First-principles data

Crystal & Symmetry & Theory & Remark & Result \\
\hline
Pt2NiAgAl6 & P3m1 & EAM (force field) & - & unit cell volume 168.3 Å³; number of formula units Z 1 \\
Fe2CrAl & Fm-3m & r²SCAN & - & unit cell volume 192.3 Å³; number of atoms in the cell 16 \\
UO2Cl2 & R-3m & rVV10 & - & unit cell volume (hexagonal axes) 296.3 Å³; number of formula units Z 3; volume per atom 19.75 Å³ \\
InGaS2 & Ima2 & r²SCAN & doubtful: two programs disagree under PBEsol & unit cell volume (16 atoms) 385.2 Å³ \\
AgRhS2 & R-3m & GGA-PBEsol & - & unit cell volume (hexagonal axes) 225.2 Å³; number of atoms in the cell 12 \\
AuCu & Pm-3m & r²SCAN & - & unit cell volume 29.00 Å³; number of atoms in the cell 2 \\
Pb2Au3Sb3O8 & R32 & SevenNet-0 (machine-learned potential) & - & unit cell volume (hexagonal axes, 48 atoms) 784.4 Å³ \\
Sb2GaP2As & Imm2 & GGA-PBE & - & unit cell volume 326.4 Å³; number of formula units Z 2; volume per atom 27.20 Å³ \\
M-LiTa3O8 & - & r2SCAN+rVV10 & - & unit cell volume (Z = 4) 542.9 Å³ \\
Ga4AlAs3Sb2 & Cm & GGA-PBE & - & unit cell volume (20 atoms) 521.9 Å³ \\
Y4IrAl3 & Pmm2 & r²SCAN & - & unit cell volume (Z = 1) 192.0 Å³ \\
Sn2Si9Ge & Fmm2 & r²SCAN & - & unit cell volume (Z = 4) 1138 Å³ \\